Calculations on CsLiCl2 (P4/nmm, No. 129) with HSE06 yield a cell volume of 231.7 Å³ and a number of formula units Z of 2.
Calculations on MgHg3ZnTe5 (R3m, No. 160) with PBEsol yield a unit cell volume (hexagonal axes) of 988.4 Å³, a number of formula units Z of 3 and a volume per atom of 32.95 Å³.